First-principles data

Task: estimate the DFT-PBEsol result for zinc germanium nitride (ZnGeN₂) [R3̄m, #166].
Answer: frequency of the lowest Γ-point optical mode (negative values denote imaginary frequencies) 92.68 1/cm, average linear thermal expansion coefficient at room temperature 12.34 ppm/°C, linear thermal expansion coefficient perpendicular to the c axis at room temperature 11.38 ppm/°C, CTE ∥ c at room temperature 14.25 ppm/°C, macroscopic Grüneisen parameter at room temperature 2.311 and Cp(300 K) 81.12 J/(mol K)

Task: estimate the DFT-PBEsol result for distrontium cuprate (Sr₂CuO₃) [Immm, #71].
Answer: frequency of the lowest Γ-point optical mode (negative values denote imaginary frequencies) 119.8 1/cm, average linear thermal expansion coefficient at room temperature 12.21 ppm/°C, macroscopic Grüneisen parameter at room temperature 1.530, Cp(300 K) 132.24 J/(mol K) and entropy at 298.15 K 148.62 J/(mol K)